At the PET-OMAD-S (machine-learned potential) level, NiAs-type PtSn in P63/mmc (+1.6% biaxial strain in the (11-20) plane) shows a strain energy per atom of 5.751 meV/atom and an average in-plane stress (tensile positive) of 2.790 GPa. At the PBEsol level, MgZn<sub>3</sub>S<sub>4</sub> in No. 38 shows a volume per atom of 21.0 Å³/atom. At the r2SCAN with HSE06 band edges level, F on O's site in Sr2(NO3)(OH)3 in P-62m (site 3f at 0.81 0 0) shows an acceptor ionization energy (0/-) of 2.84 eV and a charge-state transition level (0/-) under the CBM of 1.91 eV. According to vdW-DF-C09, half-Heusler TiIrAs ((001)-plane biaxial strain: -1%) has a volume per atom of 17.0 Å³/atom.